Compound & Symmetry & Theory & High-frequency dielectric constant ε∞ (r2SCAN) \\
\hline
cesium hafnium chloride & P63mc, hexagonal & r2SCAN & 2.82 \\
Br6Cs2GaIn & Fm-3m, cubic & r2SCAN & 4.94 \\
Li2NbO6Sb & P-1, triclinic & r2SCAN & 3.64 \\
HgPdS2 & P21/c, monoclinic & r2SCAN & 11.16 \\
AlCdInTe4 & I-4, tetragonal & r2SCAN & 7.87 \\
CsLuBiF7 & Cmcm & r2SCAN & 2.43 \\
AgBiOS & P4/nmm & r2SCAN & 9.58 \\
BeK4P2 & R-3m, rhombohedral & r2SCAN & 3.98 \\
BaSr3H4I4 & Pmm2 & r2SCAN & 4.16 \\
F6SSn4 & R3, rhombohedral & r2SCAN & 4.62 \\
double perovskite Ba2O6SbY & - & r2SCAN & 3.95 \\
AsGePZn & Cc, monoclinic & r2SCAN & 11.82 \\